DFT results

(Hf$_{0.75}$Si$_{0.25}$)O$_2$ glass by r²SCAN+rVV10 (remark: a learned potential made the glass; this method failed its lab check; its conductivities tend to be low) -> thermal conductivity (Allen-Feldman, 100 K) 0.348 W m-1 K-1, thermal conductivity (Allen-Feldman, 150 K) 0.476 W m-1 K-1, thermal conductivity (Allen-Feldman, 200 K) 0.574 W m-1 K-1, thermal conductivity (Allen-Feldman, 250 K) 0.647 W m-1 K-1, thermal conductivity (Allen-Feldman, 400 K) 0.770 W m-1 K-1, thermal conductivity (Allen-Feldman, 500 K) 0.810 W m-1 K-1
Zr-Hf-Al-O glass (cation ratio Zr:Hf:Al = 60:25:15) by r²SCAN+rVV10 (remark: a learned potential made the glass; this method failed its lab check; its conductivities tend to be low) -> thermal conductivity (Allen-Feldman, 100 K) 0.444 W m-1 K-1, thermal conductivity (Allen-Feldman, 150 K) 0.636 W m-1 K-1, thermal conductivity (Allen-Feldman, 200 K) 0.780 W m-1 K-1, thermal conductivity (Allen-Feldman, 250 K) 0.883 W m-1 K-1, thermal conductivity (Allen-Feldman, 400 K) 1.05 W m-1 K-1, thermal conductivity (Allen-Feldman, 500 K) 1.10 W m-1 K-1
(Zr$_{0.62}$Ti$_{0.38}$)O$_2$ glass by r²SCAN+rVV10 (remark: a learned potential made the glass; this method failed its lab check; its conductivities tend to be low) -> thermal conductivity (Allen-Feldman, 100 K) 0.489 W m-1 K-1, thermal conductivity (Allen-Feldman, 150 K) 0.715 W m-1 K-1, thermal conductivity (Allen-Feldman, 200 K) 0.880 W m-1 K-1, thermal conductivity (Allen-Feldman, 250 K) 0.997 W m-1 K-1, thermal conductivity (Allen-Feldman, 400 K) 1.18 W m-1 K-1, thermal conductivity (Allen-Feldman, 500 K) 1.24 W m-1 K-1
Ta-Ga-Bi-O glass (cation ratio Ta:Ga:Bi = 69:26:5) by r²SCAN+rVV10 (remark: a learned potential made the glass; this method failed its lab check; its conductivities tend to be low) -> thermal conductivity (Allen-Feldman, 100 K) 0.347 W m-1 K-1, thermal conductivity (Allen-Feldman, 150 K) 0.463 W m-1 K-1, thermal conductivity (Allen-Feldman, 200 K) 0.547 W m-1 K-1, thermal conductivity (Allen-Feldman, 250 K) 0.609 W m-1 K-1, thermal conductivity (Allen-Feldman, 400 K) 0.715 W m-1 K-1, thermal conductivity (Allen-Feldman, 500 K) 0.751 W m-1 K-1
germanium-tellurium-selenium-sulfur glass (16 at.% Ge, 42 at.% Te, 29 at.% Se and 13 at.% S) by r²SCAN+rVV10 (remark: a learned potential made the glass; this method failed its lab check; its conductivities tend to be low) -> thermal conductivity (Allen-Feldman, 600 K) 0.125 W m-1 K-1
Bi-Al-Si-O glass (cation ratio Bi:Al:Si = 69:21:10) by r²SCAN+rVV10 (remark: a learned potential made the glass; this method failed its lab check; its conductivities tend to be low) -> thermal conductivity (Allen-Feldman, 100 K) 0.276 W m-1 K-1, thermal conductivity (Allen-Feldman, 150 K) 0.366 W m-1 K-1, thermal conductivity (Allen-Feldman, 200 K) 0.429 W m-1 K-1, thermal conductivity (Allen-Feldman, 250 K) 0.473 W m-1 K-1, thermal conductivity (Allen-Feldman, 400 K) 0.540 W m-1 K-1, thermal conductivity (Allen-Feldman, 500 K) 0.561 W m-1 K-1
amorphous Sn73In27 oxide by r²SCAN+rVV10 (remark: a learned potential made the glass; this method failed its lab check; its conductivities tend to be low) -> thermal conductivity (Allen-Feldman, 100 K) 0.449 W m-1 K-1, thermal conductivity (Allen-Feldman, 150 K) 0.599 W m-1 K-1, thermal conductivity (Allen-Feldman, 200 K) 0.704 W m-1 K-1, thermal conductivity (Allen-Feldman, 250 K) 0.778 W m-1 K-1, thermal conductivity (Allen-Feldman, 400 K) 0.895 W m-1 K-1, thermal conductivity (Allen-Feldman, 500 K) 0.930 W m-1 K-1
(Zr$_{0.49}$Si$_{0.35}$Hf$_{0.16}$)O$_2$ glass by r²SCAN+rVV10 (remark: a learned potential made the glass; this method failed its lab check; its conductivities tend to be low) -> thermal conductivity (Allen-Feldman, 600 K) 0.947 W m-1 K-1